First-principles data

## Ti$_7$C$_3$N$_4$ (space group R3m, No. 160)
r2SCAN results
cell volume (hexagonal axes, Z = 3): 409.8 Å³

## ScC$_2$ (space group P6/mmm, No. 191)
r2SCAN results
cell volume: 25.27 Å³
number of atoms in the cell: 3

## SiC$_5$ (space group P3m1, No. 156)
GFN1-xTB (tight binding) results
cell volume: 43.64 Å³
number of atoms in the cell: 6

## HfZrPbBaO$_6$ (space group Pmmm, No. 47)
PBEsol results
cell volume: 142.8 Å³
number of formula units Z: 1
volume per atom: 14.28 Å³

## Ga$_4$ZnFe$_2$Ge (space group Pnnm, No. 58)
r2SCAN results
cell volume: 248.0 Å³
number of atoms in the cell: 16

## Cu2CdSiSeS3 (space group Cm)
r2SCAN results
cell volume (16 atoms): 317.8 Å³

## Zn$_7$Ti$_5$Sc (space group R3m, No. 160)
r2SCAN results
remark: doubtful
cell volume (hexagonal axes): 610.6 Å³
number of formula units Z: 3

## NbLaPb$_2$O$_6$ (space group Pmm2, No. 25)
PBEsol results
cell volume: 171.5 Å³
number of formula units Z: 1

## Sc$_3$YP$_4$ (space group Pm$\bar{3}$m, No. 221)
PET-OMAD-S (machine-learned potential) results
cell volume (8 atoms): 153.8 Å³
volume per atom: 19.23 Å³

## Nb$_2$Ta$_2$Hf$_4$Si$_3$Ge (space group C2, No. 5)
HSE06 results
cell volume: 428.6 Å³
number of formula units Z: 2

## GeSi$_2$O$_6$ (space group C222, No. 21)
PBE+D3(BJ) results
cell volume: 264.5 Å³
number of formula units Z: 2

## AgCdSeF (space group P4/nmm)
TM results
cell volume (8 atoms): 137.4 Å³
volume per atom: 17.18 Å³

## Ni$_3$PtCa$_2$ (space group R$\bar{3}$m, No. 166)
r2SCAN results
cell volume (hexagonal axes, 18 atoms): 286.4 Å³

## Ni$_3$LuSi$_2$ (space group P6/mmm, No. 191)
PBEsol results
cell volume (6 atoms): 79.55 Å³

## ordered PtS$_{0.2}$Se$_{1.6}$Te$_{0.2}$ (space group P3m1, No. 156)
rev-vdW-DF2 results
cell volume (15 atoms): 309.7 Å³

## TeO3 (space group P6322)
r2SCAN results
cell volume: 87.22 Å³
number of atoms in the cell: 8

## WSe$_2$O$_7$ (space group P1, No. 1)
r²SCAN+rVV10 results
cell volume (10 atoms): 139.6 Å³
volume per atom: 13.96 Å³

## joséite-B (Bi$_4$Te$_2$S)
r²SCAN+D3(BJ) results
cell volume (hexagonal axes, Z = 3): 686.9 Å³
volume per atom: 32.71 Å³

## RuNi$_8$S$_8$ (space group Fm$\bar{3}$m, No. 225)
r2SCAN results
cell volume (68 atoms): 981.9 Å³

## CaLaCu (space group P21/m)
r2SCAN results
cell volume: 189.9 Å³
number of atoms in the cell: 6
volume per atom: 31.65 Å³

## Mg2TaN3 (space group C2/c)
r2SCAN results
cell volume (24 atoms): 294.0 Å³

## Li$_3$C (space group R$\bar{3}$m, No. 166)
r2SCAN results
cell volume (hexagonal axes, 24 atoms): 283.7 Å³

## Sn$_2$CGe (space group P3m1, No. 156)
PBEsol results
cell volume: 86.95 Å³
number of formula units Z: 1
volume per atom: 21.74 Å³

## wurtzite MgSe (space group P6$_3$mc, No. 186)
PBEsol results
cell volume (4 atoms): 104.6 Å³
volume per atom: 26.14 Å³

## ordered Sn$_{0.125}$Si$_{0.875}$ (space group P$\bar{4}$m2, No. 115)
PET-OMAD-S (machine-learned potential) results
cell volume: 172.6 Å³
number of atoms in the cell: 8

## TlNaO (space group R$\bar{3}$m, No. 166)
HSE06+D3 results
cell volume (hexagonal axes, 18 atoms): 333.6 Å³

## WSeO6 (space group P4cc)
PBEsol results
cell volume (16 atoms): 200.4 Å³

## BeBPS (space group R3m, No. 160)
HSE06 results
cell volume (hexagonal axes): 155.2 Å³
number of atoms in the cell: 12

## GdOH (space group R$\bar{3}$m, No. 166)
PBEsol results
cell volume (hexagonal axes, Z = 6): 233.1 Å³

## Pt$_5$Co$_6$Ti (space group Cmmm, No. 65)
r²SCAN+rVV10 results
remark: doubtful
cell volume (24 atoms): 316.0 Å³
volume per atom: 13.17 Å³

## suzukiite (VBaSi$_2$O$_7$)
r²SCAN+U results
cell volume: 581.7 Å³
number of atoms in the cell: 44

## MgGeNP (space group P3m1, No. 156)
MACE-MPA-0 (machine-learned potential) results
cell volume: 66.99 Å³
number of atoms in the cell: 4